Ti2CSi [P6_3/mmc, hexagonal], +1.5% isotropic strain within the (0001) plane / HSE06 hybrid DFT / calculated band gap: 0.00 eV
Sr2CuAgP2 [P-6m2] / r2SCAN meta-GGA / shear modulus: 43.6 GPa / Young's modulus: 107 GPa / Poisson ratio: 0.23 / density: 5.11 g/cm³ / hydrostatic bulk modulus: 64.0 GPa / universal anisotropy index: 0.21
KVSe2 [R-3m, rhombohedral] / r2SCAN meta-GGA / site moments (V): 1.89 μB / site moments (Se): -0.05 μB
MgMnRhPt [F-43m, cubic] / r2SCAN meta-GGA / elastic Debye temperature: 359.5 K
Ni3Pt [Imm2, orthorhombic] / r2SCAN meta-GGA / volume: 12.0 Å³/atom
SrCuGe [P6_3/mmc, hexagonal], +1.6% isotropic strain within the (11-20) plane / PET-MAD-S 1.6 (machine-learned potential) / lowest optical phonon at the zone centre (negative if imaginary): 67.43 cm⁻¹
Fm-3m Al(111) grown on I4_1/a CaZnF4(112) / r²SCAN+rVV10 / shortest distance across: 1.82 Å / interface dipole: 0.335 eV
Zr2CrCo3 [R-3m, rhombohedral] / r2SCAN meta-GGA / shear modulus: 52.1 GPa / Young's modulus: 139 GPa / Poisson ratio: 0.34 / density: 7.86 g/cm³ / hydrostatic bulk modulus: 139 GPa / universal anisotropy index: 1.3
wurtzite AlN [P63mc], Zn on Al's site next to interstitial H / HSE06 hybrid DFT / transition level above valence band (+1/0): 0.09 eV / transition level below conduction band (+1/0): 5.50 eV / transition level above valence band (0/-2): 4.08 eV / transition level below conduction band (0/-2): 1.52 eV
Ta2AlC MAX phase [P6_3/mmc, hexagonal], (10-11) face / r2SCAN meta-GGA / surface energy: 2.52 J/m2
CoSn3Te [P2_1, monoclinic] / r²SCAN+rVV10 / elastic constant (C44): 40.9 GPa / elastic constant (C55): 37.4 GPa / elastic constant (C66): 31.9 GPa / elastic constant (C15): 8.1 GPa / elastic constant (C35): -3.3 GPa
CeOS [P4/nmm, tetragonal] / r2SCAN meta-GGA / electrons per atom (filled shells, Ce 5d): 1.6 / band centre from the valence band top (filled shells, Ce 5d): -3.86 eV / electrons per atom (filled shells, Ce 4f): 0.9 / band centre from the valence band top (filled shells, Ce 4f): -1.99 eV / electrons per atom (filled shells, O 2p): 4.6 / band centre from the valence band top (filled shells, O 2p): -3.83 eV
NaKH2 [R3m] / r2SCAN meta-GGA / calculated smallest direct gap: 3.776 eV
ErCuPb [P6_3mc, hexagonal], n-type carriers / HSE06 hybrid DFT / Seebeck coefficient at 300 K (doping 1e+18 per cm³): -10 μV/K / Seebeck coefficient at 300 K (doping 1e+19 per cm³): -10 μV/K / Seebeck coefficient at 300 K (doping 1e+20 per cm³): -10 μV/K / Seebeck coefficient at 300 K (doping 1e+21 per cm³): -10 μV/K
Cs3SO4H [P-43m, cubic], ε_[111] = +2%, uniaxial / PET-OMat-S (machine-learned potential) / energy relative to the unstrained cell: 0.898 meV/atom / uniaxial stress, positive in tension: 0.552 GPa
CaY4S7 [Cm] / r2SCAN meta-GGA / volume: 23.2 Å³/atom
C2H10As2N2O4 [C2/c, monoclinic], F(O) center, site (0.16, 0.5, 0.52), multiplicity 8, Wyckoff letter f / HSE06 hybrid DFT / transition level above valence band (+1/0): 2.59 eV / transition level below conduction band (+1/0): 2.18 eV / transition level above valence band (0/-1): 3.51 eV / transition level below conduction band (0/-1): 1.26 eV
BiSbV2O8 [P2, monoclinic] / r2SCAN meta-GGA (remark: doubtful) / hole mass (harmonic mean over directions): 1.353 m_e
Ag2CdGeS4 [I-42m], at 300 K / r2SCAN meta-GGA / median free path (heat carriers): 7.9 nm / median speed (heat carriers): 1.4 km/s / median lifetime (heat carriers): 5.1 ps
LiScPdGe [F-43m], at 300 K / r2SCAN meta-GGA / frequency below which heat is carried in 100 nm grains (50%): 78 cm-1 / frequency below which heat is carried in 100 nm grains (90%): 147 cm-1
CsEr2TaW2O12 [C2/c, monoclinic] / PBE0 (remark: 4f levels left out) / calculated band gap: 6.52 eV
La2Rh2PtSi3 [Amm2, orthorhombic] / r2SCAN meta-GGA / mean Bader basin volume (La): 20.4 Å³ / mean Bader basin volume (Rh): 19.3 Å³ / mean Bader basin volume (Pt): 25.8 Å³ / mean Bader basin volume (Si): 15.8 Å³
Ti2O(PO4)2 [P-1], S on O's site, site 2i at 0.13 0.78 0.98, in the growth that favours it most / r²SCAN with HSE06 band edges / formation energy with Fermi level in mid gap: 0.62 eV
Cmcm AgCuS(010) on F-43m GaP(110) / r²SCAN+rVV10 with HSE06 band edges / valence offset (film less substrate): 0.59 eV / conduction offset (film less substrate): -0.50 eV
Fm-3m SrF2(111)/P6_3mc CdS(0001)A, fit 2 / r²SCAN+rVV10 with HSE06 band edges / valence offset (film less substrate): -3.69 eV / conduction offset (film less substrate): 3.19 eV
USbAs [P4/nmm, tetragonal] / r2SCAN meta-GGA / resistivity times mean free path along worst axis: 268 ×10⁻¹⁶ Ω m²
C2H9BKN [P2_1/c, monoclinic], V(H) center, on the 4e position, fractional coordinates 0.1, 0.54, 0.23 / HSE06 hybrid DFT (remark: further charges may be stable) / transition level above valence band (+1/0): 2.61 eV / transition level below conduction band (+1/0): 2.41 eV / transition level above valence band (0/-1): 4.52 eV / transition level below conduction band (0/-1): 0.50 eV
Zr2Pd2P3 [C2/m, monoclinic] / r2SCAN meta-GGA / nearest neighbours (Pd–P): 2.31 Å / nearest neighbours (Zr–P): 2.61 Å
La6Ge2SbSe3 [C2/m, monoclinic] / r²SCAN+rVV10 / colour CIELAB (L*): 62 / colour CIELAB (a*): 1 / colour CIELAB (b*): -3 / colour CIELAB (C*): 3
Rh2Pt [P-3m1, trigonal] / PBEsol+DMFT / calculated band gap: 0.00 eV
ErMoO4F [P2_1/c, monoclinic], Co(Mo) center / r²SCAN with HSE06 band edges / zero phonon line (hole capture at charge -2): 2.93 eV / relaxation energy (hole capture at charge -2): 0.89 eV / mean phonon energy (hole capture at charge -2): 71 meV / lower bound on the Huang Rhys factor (hole capture at charge -2): 12.5 / classical barrier to nonradiative capture (hole capture at charge -2): 1.18 eV / emission peak if radiative (hole capture at charge -2): 2.05 eV
CsScTeSe [R3m, rhombohedral] / r²SCAN+rVV10 / mean electron effective mass: 0.67 m_e